Calculated properties

CuI (space group Cmme) / rVV10 / lowest Γ-point phonon frequency excluding acoustic modes (imaginary reported as negative) -46.77 cm-1
MgCdZn2 (space group I4/mmm), on the lattice of MgAuZn2 / BEEF-vdW / lowest Γ-point phonon frequency excluding acoustic modes (imaginary reported as negative) 120.4 cm-1
Cd4SSe3 (space group R3m), +2% biaxial strain in the (0001) plane / HSE06 hybrid DFT / lowest Γ-point phonon frequency excluding acoustic modes (imaginary reported as negative) 30.83 cm-1
Hf6NiSb2 (space group P-62m) / PET-OMat-S (machine-learned potential) / lowest Γ-point phonon frequency excluding acoustic modes (imaginary reported as negative) 75.55 cm-1
Ba2TaO4 (space group I4/mmm), at 2 GPa / optB88-vdW / lowest Γ-point phonon frequency excluding acoustic modes (imaginary reported as negative) 98.80 cm-1
GeSn6C (space group P3m1) / DFT (PBEsol) / lowest Γ-point phonon frequency excluding acoustic modes (imaginary reported as negative) 22.42 cm-1
ordered YInSe2.5S0.5 (space group Cm), uniaxial [001] strain of -3% / rVV10 / lowest Γ-point phonon frequency excluding acoustic modes (imaginary reported as negative) 26.23 cm-1
SnPbGe4 (space group Imm2), [010], [100] shear strain component = +4.5% / r2SCAN meta-GGA / lowest Γ-point phonon frequency excluding acoustic modes (imaginary reported as negative) 34.85 cm-1
Sr2Al2O5 (space group C2/m) / r2SCAN meta-GGA / lowest Γ-point phonon frequency excluding acoustic modes (imaginary reported as negative) 105.9 cm-1 / direction-averaged lattice contribution to the thermal conductivity at room temperature 5.325 W m⁻¹ K⁻¹ / average lattice thermal conductivity of the isotopically pure crystal at room temperature 5.334 W m⁻¹ K⁻¹
NbMo3Al4 (space group Pm) / HSE06 hybrid DFT / lowest Γ-point phonon frequency excluding acoustic modes (imaginary reported as negative) 105.4 cm-1
TiV2C2 (space group Immm) / SevenNet-l3i5 (machine-learned potential) / lowest Γ-point phonon frequency excluding acoustic modes (imaginary reported as negative) 181.0 cm-1
EuB2 (space group I4/mmm), at the lattice parameters of EuC2 / PET-OMat-S (machine-learned potential) / lowest Γ-point phonon frequency excluding acoustic modes (imaginary reported as negative) -200.8 cm-1